Simulation summary

LiCd2GaTe4 in I-4 | HSE06 | unit cell volume: 517.8 Å³ | number of formula units Z: 2
MgCd3PdPtCu6 in R3m, No. 160 | r2SCAN | unit cell volume (hexagonal axes): 541.6 Å³ | number of atoms in the cell: 36
Li3PrBi2 in P-3m1, No. 164 | MACE-MPA-0 (machine-learned potential) | unit cell volume (Z = 1): 143.9 Å³
Ca47TiSn16O16 in I4/mmm, No. 139 | r2SCAN | unit cell volume: 3554 Å³ | number of formula units Z: 2